{"formula": "Ti2CoPd", "sg": "P4/mmm", "xc": "EAM (force field)", "shear modulus (VRH average) [GPa]": 36.36, "isotropic Young's modulus in the Voigt–Reuss–Hill (VRH) scheme [GPa]": 100.1, "C11 [GPa]": 176.4, "C12 [GPa]": 92.18, "C13 [GPa]": 135.0, "C33 [GPa]": 156.5}
{"formula": "trigonal MgCdHgSe3", "sg": "P3m1, No. 156", "xc": "DFT-PBEsol", "shear modulus (VRH average) [GPa]": 14.73, "isotropic Young's modulus in the Voigt–Reuss–Hill (VRH) scheme [GPa]": 40.25, "C11 [GPa]": 75.98, "C12 [GPa]": 41.25, "C13 [GPa]": 35.09}
{"formula": "cubic CrMn2Ni", "sg": "Fm-3m, No. 225", "xc": "DFT-PBEsol", "remark": "doubtful: the cell is unstable against strain in DFT", "shear modulus (VRH average) [GPa]": 53.02, "isotropic Young's modulus in the Voigt–Reuss–Hill (VRH) scheme [GPa]": 144.7, "C11 [GPa]": 195.9, "C12 [GPa]": 168.3, "C44 [GPa]": 118.6, "Poisson's ratio (Voigt–Reuss–Hill average)": 0.364}
{"formula": "tetragonal HfTiAg", "sg": "P4/nmm, No. 129", "xc": "MACE-MPA-0 (machine-learned potential)", "shear modulus (VRH average) [GPa]": 36.32, "isotropic Young's modulus in the Voigt–Reuss–Hill (VRH) scheme [GPa]": 98.02, "C11 [GPa]": 124.0, "C12 [GPa]": 94.16, "C13 [GPa]": 95.73, "C33 [GPa]": 170.4}
{"formula": "SrCa5O6", "sg": "C2/m", "xc": "SevenNet-l3i5+D3(BJ) (machine-learned potential)", "shear modulus (VRH average) [GPa]": 68.42, "isotropic Young's modulus in the Voigt–Reuss–Hill (VRH) scheme [GPa]": 168.6, "Poisson's ratio (Voigt–Reuss–Hill average)": 0.232, "speed of sound (longitudinal, polycrystalline) [km s⁻¹]": 7.270, "vt (polycrystal) [km s⁻¹]": 4.296, "Debye temperature ΘD from the average sound velocity [K]": 583.3}
{"formula": "tetragonal Ru3Ni2Cu", "sg": "P4mm, No. 99", "xc": "PET-OMat-S (machine-learned potential)", "shear modulus (VRH average) [GPa]": 105.4, "isotropic Young's modulus in the Voigt–Reuss–Hill (VRH) scheme [GPa]": 272.4, "C11 [GPa]": 368.7, "C12 [GPa]": 126.0, "C13 [GPa]": 178.8, "C33 [GPa]": 265.1}
{"formula": "orthorhombic MgCuAl", "sg": "Imma, No. 74", "xc": "PET-OMAD-S (machine-learned potential)", "shear modulus (VRH average) [GPa]": 46.66, "isotropic Young's modulus in the Voigt–Reuss–Hill (VRH) scheme [GPa]": 117.9, "Poisson's ratio (Voigt–Reuss–Hill average)": 0.263, "speed of sound (longitudinal, polycrystalline) [km s⁻¹]": 5.944, "vt (polycrystal) [km s⁻¹]": 3.369, "Debye temperature ΘD from the average sound velocity [K]": 447.7}
{"formula": "monoclinic GaAl4B3Sb8", "sg": "Cm, No. 8", "xc": "SevenNet-0 (machine-learned potential)", "shear modulus (VRH average) [GPa]": 17.36, "isotropic Young's modulus in the Voigt–Reuss–Hill (VRH) scheme [GPa]": 47.32, "Poisson's ratio (Voigt–Reuss–Hill average)": 0.363, "HV (empirical estimate) [GPa]": 2.622, "speed of sound (longitudinal, polycrystalline) [km s⁻¹]": 4.032, "vt (polycrystal) [km s⁻¹]": 1.872}
{"formula": "orthorhombic Pb2CdSnTe4", "sg": "Imma, No. 74", "case": "ordering with Imma symmetry, 62% of pairs unlike", "xc": "PET-OMat-S (machine-learned potential)", "shear modulus (VRH average) [GPa]": 17.52, "isotropic Young's modulus in the Voigt–Reuss–Hill (VRH) scheme [GPa]": 45.83, "maximum zone-centre vibrational frequency of the computational cell [cm⁻¹]": 116.5, "ΔE vs. Cmmm order [meV atom⁻¹]": -9.890, "Poisson's ratio (Voigt–Reuss–Hill average)": 0.308, "speed of sound (longitudinal, polycrystalline) [km s⁻¹]": 2.952}
{"formula": "trigonal ScHfSbO6", "sg": "P312, No. 149", "xc": "SevenNet-0+D3(BJ) (machine-learned potential)", "shear modulus (VRH average) [GPa]": 74.96, "isotropic Young's modulus in the Voigt–Reuss–Hill (VRH) scheme [GPa]": 193.1, "C11 [GPa]": 305.5, "C12 [GPa]": 146.0, "C13 [GPa]": 101.1, "C33 [GPa]": 158.3}
{"formula": "Ba2Ag2ZnO2Te2", "sg": "I4/mmm", "xc": "SevenNet-0+D3(BJ) (machine-learned potential)", "shear modulus (VRH average) [GPa]": 22.17, "isotropic Young's modulus in the Voigt–Reuss–Hill (VRH) scheme [GPa]": 58.85, "C11 [GPa]": 86.58, "C12 [GPa]": 58.93, "C13 [GPa]": 43.26, "C33 [GPa]": 63.03}
{"formula": "triclinic CaThIBr5", "sg": "P1, No. 1", "xc": "PET-MAD-S 1.6+D3(BJ) (machine-learned potential)", "shear modulus (VRH average) [GPa]": 8.09, "isotropic Young's modulus in the Voigt–Reuss–Hill (VRH) scheme [GPa]": 20.23, "maximum zone-centre vibrational frequency of the computational cell [cm⁻¹]": 213.9, "enthalpy of mixing ΔH_mix from the C2/m end members CaThI6 and CaThBr6 [meV atom⁻¹]": -0.989, "Poisson's ratio (Voigt–Reuss–Hill average)": 0.251}
{"formula": "trigonal Be2Hg4Se5Te", "sg": "P3m1, No. 156", "xc": "DFT-PBEsol", "shear modulus (VRH average) [GPa]": 15.61, "isotropic Young's modulus in the Voigt–Reuss–Hill (VRH) scheme [GPa]": 42.56, "C11 [GPa]": 61.56, "C12 [GPa]": 39.62, "C13 [GPa]": 41.35, "C33 [GPa]": 117.2}
{"formula": "tetragonal In4AlP3Sb2", "sg": "I-4m2, No. 119", "xc": "DFT-PBEsol", "shear modulus (VRH average) [GPa]": 28.28, "isotropic Young's modulus in the Voigt–Reuss–Hill (VRH) scheme [GPa]": 72.98, "C11 [GPa]": 103.3, "C12 [GPa]": 26.14, "C13 [GPa]": 45.30}
{"formula": "rhombohedral YScAsTe", "sg": "R3m, No. 160", "xc": "PET-OMat-S (machine-learned potential)", "shear modulus (VRH average) [GPa]": 43.07, "isotropic Young's modulus in the Voigt–Reuss–Hill (VRH) scheme [GPa]": 106.9, "C11 [GPa]": 115.2, "C12 [GPa]": 36.58, "C13 [GPa]": 46.93, "C33 [GPa]": 129.1}
{"formula": "trigonal CdZn2S2Te", "sg": "P3m1, No. 156", "xc": "Stillinger-Weber (force field)", "shear modulus (VRH average) [GPa]": 37.97, "isotropic Young's modulus in the Voigt–Reuss–Hill (VRH) scheme [GPa]": 98.84, "C11 [GPa]": 153.0, "C12 [GPa]": 65.47, "C13 [GPa]": 48.38, "C33 [GPa]": 124.2}